Simulation summary

nickel trialuminide (NiAl3) in R-3m
functional: PET-OMat-S (machine-learned potential)
cell volume (hexagonal axes): 173.5 Å³
number of atoms in the cell: 12
volume per atom: 14.46 Å³

Ta2NbGa2 in P4/mbm
functional: HSEsol
unit-cell volume: 161.7 Å³
number of formula units Z: 2